First-principles data

formula & symmetry & case & functional & remark & result \\
\hline
BaSrCa$_{2}$Bi$_{2}$O & I4mm & - & r²SCAN & without LO-TO splitting & highest optical phonon frequency at Γ 302 cm^-1 \\
WPd2 & Immm & - & r²SCAN & - & average volume per atom 14.8 Å³/atom \\
LaScGa$_{2}$ & P4/mmm & +1% uniaxial strain parallel to [001] & LDA & - & average volume per atom 21.0 Å³/atom \\
MoPt$_{2}$ & I4/mmm & - & SCAN & - & calculated band gap 0.00 eV \\
UK$_{2}$Br$_{5}$ & #62 & - & r2SCAN+U & - & B/G 1.76; speed of longitudinal sound waves 2.64 km/s; transverse wave speed c$_{T}$ 1.50 km/s; mean sound speed 1.67 km/s; Debye temperature θ$_{D}$ 155 K; minimal lattice thermal conductivity (k$_{min}$) 0.31 W/mK \\
NiPd$_{3}$O$_{6}$ & R3 & - & r2SCAN+U & - & maximum atomic magnetic moment μ$_{max}$ 1.65 Bohr magnetons; volume magnetization μ$_{0M}$ 0.00 T \\
RuSn$_{2}$ & P4/mmm & - & HSE & - & electronic DOS in a window of about ±0.2 eV centered on the Fermi energy 0.228 states/eV per atom; mean carrier speed at the Fermi energy 4.451 10⁵ m/s \\
Ca$_{3}$Sb$_{2}$ & Pnma & - & r2SCAN+rVV10 & - & calculated SOC-corrected minimum direct gap 1.17 eV \\